Compound  Space group  Case  Method  Result
Sr4MgFe2O6S2  P-4m2  at 300 K  DFT-r2SCAN  median heat-carrier speed in the least thermally conductive direction 2.1 km s⁻¹; κ-weighted median phonon lifetime for transport along the least conductive direction 21 ps
C49 HfSi2  -  temperature: 600 K  DFT-r2SCAN  median heat-carrier speed in the least thermally conductive direction 2.5 km s⁻¹; κ-weighted median phonon lifetime for transport along the least conductive direction 19 ps
CuMn(PO4)2  P2_1/m  temperature: 600 K  r2SCAN+U  median heat-carrier speed in the least thermally conductive direction 1.6 km s⁻¹; κ-weighted median phonon lifetime for transport along the least conductive direction 3.0 ps
Ge3TeSe2  P3m1  at 300 K  r2SCAN+rVV10  median v_g (heat carriers, highest-κ direction) 1.3 km s⁻¹; median phonon lifetime (heat-carrying modes, κ_max direction) 4.5 ps
CN  Pnnm  temperature: 300 K  DFT-r2SCAN  median heat-carrier speed in the least thermally conductive direction 6.3 km s⁻¹; κ-weighted median phonon lifetime for transport along the least conductive direction 47 ps
TbCuB5O10  Ibam  temperature: 300 K  DFT-r2SCAN  median v_g (heat carriers, highest-κ direction) 2.9 km s⁻¹; median phonon lifetime (heat-carrying modes, κ_max direction) 4.6 ps
Tl2CaO2  R-3m  temperature: 300 K  r2SCAN+rVV10  median heat-carrier speed in the least thermally conductive direction 1.0 km s⁻¹; κ-weighted median phonon lifetime for transport along the least conductive direction 42 ps
Ba2CaCr2O6  I4/mmm  temperature: 300 K  r2SCAN+U  median heat-carrier speed in the least thermally conductive direction 2.5 km s⁻¹; κ-weighted median phonon lifetime for transport along the least conductive direction 17 ps
RaPbSi2O6  Cmcm  temperature: 300 K  DFT-r2SCAN  median velocity of the phonons responsible for heat conduction 2.2 km s⁻¹
K2Y4Cu4Se9  C2/m  temperature: 300 K  DFT-r2SCAN  median heat-carrier speed in the least thermally conductive direction 1.4 km s⁻¹; κ-weighted median phonon lifetime for transport along the least conductive direction 16 ps
CrSbSe4  C2/m  temperature: 300 K  r2SCAN+rVV10  median v_g (heat carriers, highest-κ direction) 2.1 km s⁻¹; median phonon lifetime (heat-carrying modes, κ_max direction) 23 ps
BaCoNb2O8  P-1  temperature: 300 K  r2SCAN+U  median heat-carrier speed in the least thermally conductive direction 1.3 km s⁻¹; κ-weighted median phonon lifetime for transport along the least conductive direction 3.3 ps
Y2Ti2O5Se2  I4/mmm  temperature: 300 K  DFT-r2SCAN  median v_g (heat carriers, highest-κ direction) 2.3 km s⁻¹; median phonon lifetime (heat-carrying modes, κ_max direction) 4.4 ps
ZrCl4  P2/c  temperature: 300 K  r2SCAN+rVV10  median v_g (heat carriers, highest-κ direction) 1.3 km s⁻¹; median phonon lifetime (heat-carrying modes, κ_max direction) 4.0 ps
CrVS4  P-6m2  at 600 K  r2SCAN+rVV10  median heat-carrier speed in the least thermally conductive direction 1.8 km s⁻¹; κ-weighted median phonon lifetime for transport along the least conductive direction 25 ps
Cr2S3  P2_1/m  temperature: 300 K  DFT-r2SCAN  median v_g (heat carriers, highest-κ direction) 2.5 km s⁻¹; median phonon lifetime (heat-carrying modes, κ_max direction) 14 ps
Nd2Fe2O3Se2  I4/mmm  temperature: 600 K  DFT-r2SCAN  median heat-carrier speed in the least thermally conductive direction 1.4 km s⁻¹; κ-weighted median phonon lifetime for transport along the least conductive direction 4.5 ps
Sn2SeS  Pmn2_1  temperature: 300 K  r2SCAN+rVV10  median heat-carrier speed in the least thermally conductive direction 1.4 km s⁻¹; κ-weighted median phonon lifetime for transport along the least conductive direction 20 ps
Hg2GeO4  Fddd  temperature: 600 K  r2SCAN+rVV10  median v_g (heat carriers, highest-κ direction) 1.7 km s⁻¹; median phonon lifetime (heat-carrying modes, κ_max direction) 3.6 ps
KNdPdO3  C2/m  temperature: 300 K  DFT-r2SCAN  median v_g (heat carriers, highest-κ direction) 2.7 km s⁻¹; median phonon lifetime (heat-carrying modes, κ_max direction) 14 ps
HoBi2O4Cl  P4/mmm  temperature: 300 K  DFT-r2SCAN  median v_g (heat carriers, highest-κ direction) 2.0 km s⁻¹; median phonon lifetime (heat-carrying modes, κ_max direction) 12 ps
HfSnS4  P2/m  at 600 K  r2SCAN+rVV10  median heat-carrier speed in the least thermally conductive direction 1.3 km s⁻¹; κ-weighted median phonon lifetime for transport along the least conductive direction 23 ps
SrAl2S4  Cccm  at 300 K  DFT-r2SCAN  median heat-carrier speed in the least thermally conductive direction 2.1 km s⁻¹; κ-weighted median phonon lifetime for transport along the least conductive direction 9.5 ps
Ca2PtO4  Pbam  at 600 K  DFT-r2SCAN  median v_g (heat carriers, highest-κ direction) 2.9 km s⁻¹; median phonon lifetime (heat-carrying modes, κ_max direction) 3.9 ps
TbBi2O4Cl  P4/mmm  at 600 K  DFT-r2SCAN  median v_g (heat carriers, highest-κ direction) 2.0 km s⁻¹; median phonon lifetime (heat-carrying modes, κ_max direction) 5.7 ps
CaV4O9  P4/n  at 300 K  r2SCAN+U  median v_g (heat carriers, highest-κ direction) 2.7 km s⁻¹; median phonon lifetime (heat-carrying modes, κ_max direction) 11 ps
Rb3V5O14  P31m  temperature: 300 K  DFT-r2SCAN  median v_g (heat carriers, highest-κ direction) 1.6 km s⁻¹
MgGa2Te4  I-42m  at 300 K  r2SCAN+rVV10  median heat-carrier speed in the least thermally conductive direction 1.3 km s⁻¹; κ-weighted median phonon lifetime for transport along the least conductive direction 53 ps
CsV3O8  P2_1/m  temperature: 300 K  DFT-r2SCAN  median v_g (heat carriers, highest-κ direction) 1.5 km s⁻¹; median phonon lifetime (heat-carrying modes, κ_max direction) 5.5 ps
ortho-II Ba4Y2Cu6O13  -  temperature: 300 K  DFT-r2SCAN  median heat-carrier speed in the least thermally conductive direction 1.9 km s⁻¹; κ-weighted median phonon lifetime for transport along the least conductive direction 7.4 ps
IrSbS4  C2/m  temperature: 600 K  r2SCAN+rVV10  median v_g (heat carriers, highest-κ direction) 2.6 km s⁻¹; median phonon lifetime (heat-carrying modes, κ_max direction) 12 ps
HfGeTe4  Cmc2_1  temperature: 600 K  r2SCAN+rVV10  median heat-carrier speed in the least thermally conductive direction 1.1 km s⁻¹; κ-weighted median phonon lifetime for transport along the least conductive direction 44 ps